DFT results

monoclinic PbCdGeO5 (space group C2/c) | r²SCAN | energy above hull 27 meV/atom | cohesive energy 4.11 eV/atom | density 7.26 g/cm³ | formation energy with spin-orbit coupling -1.334 eV/atom
orthorhombic MnScInS3 (space group Cmcm) | r²SCAN | mean spins with what they induce (Mn) 4.86 μB